Computed values

We ran r2SCAN on CdCu₂GeSe₂S₂ in C2, monoclinic and found that its lattice contribution to the thermal conductivity at 300 K, maximized over direction (Boltzmann equation, r2SCAN functional) is 3.96 W m-1 K-1.
We ran r2SCAN+rVV10 on GaGe₂SbTe₆ in P1, triclinic and found that its lattice contribution to the thermal conductivity at 300 K, maximized over direction (Boltzmann equation, r2SCAN functional) is 0.68 W m-1 K-1.
When Ga₃CuAs₂Te₂ in C2, monoclinic (temperature: 300) is calculated with r2SCAN+rVV10, the lattice contribution to the thermal conductivity at 300 K, maximized over direction (Boltzmann equation, r2SCAN functional) is 13.26 W m-1 K-1, the average lattice thermal conductivity κL at 300 K without isotope scattering (Boltzmann transport equation, r2SCAN) is 12.37 W m-1 K-1, the 4-phonon to total scattering rate ratio τ_4ph⁻¹/τ_tot⁻¹ for heat-carrying modes at 300 K (r2SCAN with dispersion correction) is 9.8 %, the κ-weighted median phonon MFP (r2SCAN, BTE, 300 K) is 139.3 nm, the κ_lat along the a axis at 300 K from the phonon Boltzmann equation in r2SCAN is 12.95 W m-1 K-1 and the r2SCAN lattice thermal conductivity κL in the b direction at 300 K from the phonon Boltzmann equation is 11.49 W m-1 K-1.
We ran r2SCAN+rVV10 on Cs2NiSe16 in P42/nbc and found that its lattice contribution to the thermal conductivity at 300 K, maximized over direction (Boltzmann equation, r2SCAN functional) is 0.29 W m-1 K-1.
When indium sesquiselenide (In₂Se₃) in R3m, rhombohedral (temperature: 300) is calculated with r2SCAN+rVV10, the lattice contribution to the thermal conductivity at 300 K, maximized over direction (Boltzmann equation, r2SCAN functional) is 4.57 W m-1 K-1, the average lattice thermal conductivity κL at 300 K without isotope scattering (Boltzmann transport equation, r2SCAN) is 3.39 W m-1 K-1, the relative weight of four-phonon processes in the scattering of heat-conducting phonons at 300 K (r2SCAN Boltzmann transport) is 9.8 %, the κ-weighted median phonon MFP (r2SCAN, BTE, 300 K) is 29.2 nm, the κ_lat along the a axis at 300 K from the phonon Boltzmann equation in r2SCAN is 4.57 W m-1 K-1 and the r2SCAN lattice thermal conductivity κL in the b direction at 300 K from the phonon Boltzmann equation is 4.57 W m-1 K-1. In the lab, In2Se3 (β, R-3m) shows a thermal conductivity of 4 W/(m K) (in the basal plane, 5 nm thick layer, micro-Raman with FEA).
We ran r2SCAN+rVV10 on BeZn₃Te₄ in I4̄2m, tetragonal (temperature: 300, grain: 20) and found that its lattice contribution to the thermal conductivity at 300 K, maximized over direction (Boltzmann equation, r2SCAN functional) is 16.15 W m-1 K-1, its average lattice thermal conductivity κL at 300 K without isotope scattering (Boltzmann transport equation, r2SCAN) is 16.49 W m-1 K-1, its relative weight of four-phonon processes in the scattering of heat-conducting phonons at 300 K (r2SCAN Boltzmann transport) is 14.3 %, its κ-weighted median phonon MFP (r2SCAN, BTE, 300 K) is 355.2 nm, its κ_lat along the a axis at 300 K from the phonon Boltzmann equation in r2SCAN is 16.15 W m-1 K-1 and its r2SCAN lattice thermal conductivity κL in the b direction at 300 K from the phonon Boltzmann equation is 16.15 W m-1 K-1.
We ran r2SCAN+rVV10 on GaHgCsS₃ in C2/c, monoclinic (temperature: 300) and found that its lattice contribution to the thermal conductivity at 300 K, maximized over direction (Boltzmann equation, r2SCAN functional) is 1.06 W m-1 K-1, its average lattice thermal conductivity κL at 300 K without isotope scattering (Boltzmann transport equation, r2SCAN) is 0.83 W m-1 K-1, its relative weight of four-phonon processes in the scattering of heat-conducting phonons at 300 K (r2SCAN Boltzmann transport) is 19.3 %, its κ-weighted median phonon MFP (r2SCAN, BTE, 300 K) is 6.7 nm, its κ_lat along the a axis at 300 K from the phonon Boltzmann equation in r2SCAN is 1.06 W m-1 K-1 and its r2SCAN lattice thermal conductivity κL in the b direction at 300 K from the phonon Boltzmann equation is 1.05 W m-1 K-1.
When TaAl₃Sr₃Si₂O₁₄ in P321, trigonal is calculated with r2SCAN, the lattice contribution to the thermal conductivity at 300 K, maximized over direction (Boltzmann equation, r2SCAN functional) is 3.16 W m-1 K-1.